Computed values

| crystal | case | theory | DOS near E_F (about ±0.2 eV) [states/eV per atom] | mean carrier speed at the Fermi energy [10⁵ m/s] | elastic strain energy [meV/atom] | tension-positive uniaxial stress [GPa] |
|---|---|---|---|---|---|---|
| B1 NbC | ε_[111] = +2.25%, uniaxial | LDA | 0.370 | 7.920 | 7.553 | 9.949 |